Calculated properties

- Tl4TeSe4 [C2/m]: r2SCAN+rVV10 ε″ (interband, 3 eV) 21, ε″ (interband, 5 eV) 5.6
- RhPtAs [F-43m]: r2SCAN ε″ (interband, 0.5 eV) 14, ε″ (interband, 0.75 eV) 25, ε″ (interband, 1 eV) 34, ε″ (interband, 1.25 eV) 30, ε″ (interband, 1.5 eV) 25, ε″ (interband, 2 eV) 22
- Y2RhGa3 [P6_3/mmc]: r2SCAN ε″ (interband, 0.5 eV) 38, ε″ (interband, 0.75 eV) 33, ε″ (interband, 1 eV) 37, ε″ (interband, 1.25 eV) 29, ε″ (interband, 1.5 eV) 19, ε″ (interband, 2 eV) 22
- MgRuIn2 [Cmcm]: r2SCAN ε″ (interband, 0.5 eV) 76, ε″ (interband, 0.75 eV) 50, ε″ (interband, 1 eV) 39, ε″ (interband, 1.25 eV) 30, ε″ (interband, 1.5 eV) 22, ε″ (interband, 2 eV) 15
- YCr2O6 [P-31m]: r2SCAN+U ε″ (interband, 0.5 eV) 32, ε″ (interband, 0.75 eV) 15, ε″ (interband, 1 eV) 5.3, ε″ (interband, 1.25 eV) 1.7, ε″ (interband, 1.5 eV) 1.5, ε″ (interband, 2 eV) 3.6
- ScFe2RuC [P4/mmm]: r2SCAN ε″ (interband, 0.5 eV) 54, ε″ (interband, 0.75 eV) 34, ε″ (interband, 1 eV) 23, ε″ (interband, 1.25 eV) 18, ε″ (interband, 1.5 eV) 19, ε″ (interband, 2 eV) 22
- Sr3Au2Ga3 [Cmcm]: r2SCAN ε″ (interband, 0.5 eV) 76, ε″ (interband, 0.75 eV) 43, ε″ (interband, 1 eV) 32, ε″ (interband, 1.25 eV) 22, ε″ (interband, 1.5 eV) 16, ε″ (interband, 2 eV) 12
- Ru2Zn3Sn2 [Pnma]: r2SCAN ε″ (interband, 0.5 eV) 15, ε″ (interband, 0.75 eV) 14, ε″ (interband, 1 eV) 9.9, ε″ (interband, 1.25 eV) 10, ε″ (interband, 1.5 eV) 13, ε″ (interband, 2 eV) 13
- Sr2Pt9Al16 [Immm]: r2SCAN ε″ (interband, 3 eV) 11, ε″ (interband, 5 eV) 7.3
- Mg2PdCu2 [R-3m]: r2SCAN ε″ (interband, 0.5 eV) 85, ε″ (interband, 0.75 eV) 79, ε″ (interband, 1 eV) 35, ε″ (interband, 1.25 eV) 17, ε″ (interband, 1.5 eV) 9.0, ε″ (interband, 2 eV) 5.8
- Ac2Ga2S [R-3m]: r2SCAN+rVV10 ε″ (interband, 3 eV) 10, ε″ (interband, 5 eV) 6.9
- SrIr3B2 [P6/mmm]: r2SCAN ε″ (interband, 3 eV) 13, ε″ (interband, 5 eV) 7.8